Q: What does SOGGA11 give for BaIrGe3 (space group Fmm2)?
A: The density of states within about 0.4 eV of the Fermi level is 0.409 states/eV per atom.

Task: estimate the r2SCAN meta-GGA result for Cr6HfN8Zr (space group Fmmm, orthorhombic) (on the lattice of HfZrTi6N8).
Answer: density of states within about 0.4 eV of the Fermi level 0.207 states/eV per atom, spin polarisation near the Fermi level 13.73 % and largest spin moment on one atom 2.934 μB

Task: estimate the DFT (PBEsol) result for NbNi4Pt4Ta3 (space group Pmm2, orthorhombic).
Answer: density of states within about 0.4 eV of the Fermi level 0.652 states/eV per atom and energy of mixing from NbNiPt and TaNiPt in the Pmmn structure 2.234 meV/atom

Task: estimate the DFT-LDA result for an Ir-on-Ti substitution (Ir_Ti) in AgTi2 (space group I4/mmm, tetragonal) (1 in 18).
Answer: density of states within about 0.4 eV of the Fermi level 0.882 states/eV per atom

Task: estimate the r2SCAN+rVV10 result for a neutral Ti vacancy (site 1 of 2) in ZnPbTi4N2 (space group P-6m2) (32-atom cell).
Answer: density of states within about 0.4 eV of the Fermi level 0.566 states/eV per atom

Task: estimate the DFT (PBEsol) result for MnPt7 (space group I4/mmm, tetragonal).
Answer: density of states within about 0.4 eV of the Fermi level 1.129 states/eV per atom and largest spin moment on one atom 3.826 μB

Q: What does rev-vdW-DF2 give for CGe5Si5Zr (space group P3m1, trigonal)?
A: The density of states within about 0.4 eV of the Fermi level is 0.456 states/eV per atom.

Q: What does HSE12s give for a neutral H interstitial in Ta4Al5 (space group I4/mmm) (27-atom cell)?
A: The density of states within about 0.4 eV of the Fermi level is 0.320 states/eV per atom.

Q: What does r2SCAN meta-GGA give for Cu2Co2PtNi (space group P4/mmm)?
A: The density of states within about 0.4 eV of the Fermi level is 0.821 states/eV per atom, the spin polarisation near the Fermi level is -54.09 % and the largest spin moment on one atom is 2.057 μB.

Task: estimate the BEEF-vdW result for an In-on-Ge substitution (In_Ge) (9-fold site) in Ge3Y5 (space group Fmmm, orthorhombic) (1 in 12).
Answer: density of states within about 0.4 eV of the Fermi level 0.993 states/eV per atom

Task: estimate the DFT-LDA result for Fe5Si (space group C2/m, monoclinic).
Answer: density of states within about 0.4 eV of the Fermi level 1.033 states/eV per atom, spin polarisation near the Fermi level 17.30 % and largest spin moment on one atom 2.241 μB

Q: What does DFT (PBEsol) give for Cu3LuNi4O12 (space group Im-3, cubic)?
A: The density of states within about 0.4 eV of the Fermi level is 0.490 states/eV per atom, the shear modulus (Hill average) is 88.64 GPa, the Young's modulus (Hill average) is 235.8 GPa, the elastic constant C11 is 345.3 GPa, the elastic constant C12 is 174.6 GPa and the elastic constant C44 is 90.90 GPa.